hexagonal La2O3, (Al_La–Al_La) defect complex by PBE0 (remark: some electrons of Al_La–Al_La(-2) may be the host's own) → transition level ε(0/2-) measured from the VBM 5.36 eV